First-principles data

Task: estimate the GFN1-xTB (tight binding) result for MoRu11 (space group R32).
Answer: volume of the unit cell (hexagonal axes, Z = 3) 522.2 Å³

Task: estimate the PET-OMAD-S (machine-learned potential) result for NiSi2Zr (space group Pmn2_1).
Answer: cell volume (8 atoms) 112.2 Å³

Q: What does HISS+SOC give for Al2Ga3InN6 (space group Cm)?
A: The unit-cell volume (24 atoms) is 275.0 Å³.

Task: estimate the r²SCAN+rVV10 result for CrF6Xe (space group P2_1/c).
Answer: volume of the unit cell (32 atoms) 521.3 Å³

Task: estimate the r²SCAN+rVV10 result for AgInMgS3 (space group Cm).
Answer: conventional cell volume 283.8 Å³ and number of atoms in the cell 12

Task: estimate the PET-OMat-S (machine-learned potential) result for AgAl2MgPt2Zr3 (space group Amm2).
Answer: volume of the conventional unit cell (18 atoms) 335.0 Å³ and volume per atom 18.61 Å³

Task: estimate the DFT (r2SCAN) result for As2Ga3P (space group P3m1).
Answer: unit cell volume 131.3 Å³ and number of atoms in the cell 6

Task: estimate the SevenNet-0 (machine-learned potential) result for CuF6LiSr (space group P312).
Answer: unit cell volume (9 atoms) 123.1 Å³

Q: What does DFT (PBE) give for Hf3O8Ti (space group Cmmm)?
A: The volume of the unit cell is 255.6 Å³ and the number of atoms in the cell is 24.

Task: estimate the r²SCAN-L result for ZrGe (space group Fm-3m).
Answer: unit-cell volume (8 atoms) 164.4 Å³

Task: estimate the DFT (r2SCAN) result for Hf4RhPd (space group Cmmm).
Answer: volume of the unit cell (12 atoms) 227.0 Å³

Task: estimate the HSE06+D3 result for Al2Cl2SSe (space group Pm).
Answer: volume of the conventional unit cell 151.8 Å³, number of atoms in the cell 6 and volume per atom 25.30 Å³

Task: estimate the r²SCAN+rVV10 result for Cl5KNp (space group C2/c).
Answer: volume of the conventional unit cell 867.4 Å³ and number of formula units Z 4

Q: What does DFT-LDA give for CMoVW (space group P3m1)?
A: The cell volume is 49.96 Å³ and the number of formula units Z is 1.

Task: estimate the DFT (r2SCAN) result for La7Pt3 (space group P63mc).
Answer: unit cell volume (Z = 2) 613.6 Å³

Q: What does r²SCAN+rVV10 give for Cl8CsHg2In (space group P-1)?
A: The volume of the unit cell is 347.6 Å³, the number of atoms in the cell is 12 and the volume per atom is 28.97 Å³.